Computed values

PBE+D3(BJ) run on CdI2-type hafnium(IV) selenide finished: conventional cell volume = 72.54 Å³, number of atoms in the cell = 3
DFT-LDA run on rhombohedral InGaSe2 [R3m] finished: conventional cell volume (hexagonal axes) = 310.9 Å³, number of formula units Z = 3, volume per atom = 25.90 Å³